Calculated properties

| formula | symmetry | method | result |
|---|---|---|---|
| Ta4MnFe3 | No. 123 | r²SCAN | magnetic polarization J 0.29 T; spin polarisation at the Fermi level 59 % |
| Ti5S2 | No. 15 | r²SCAN | magnetic moment per atom 0.0 μB per atom |
| L12 ZrIr3 | - | r²SCAN | formation enthalpy -0.8 eV per atom |
| foordite SnNb2O6(100)/orthorhombic Ca2SiO4(010) stack | - | r2SCAN+rVV10 | work of separation (WoS) 1.21 J m⁻²; minimum distance across the interface d_min 2.06 angstrom; interfacial dipole shift 1.35 eV |